Formula, Space group, Theory, Result
TaWTi2, Fm-3m, PBEsol, softest optical mode frequency at q = 0 (negative if unstable) 81.77 cm-1
Mg2BN2H, C2/m, r²SCAN, E_f -0.84 eV atom⁻¹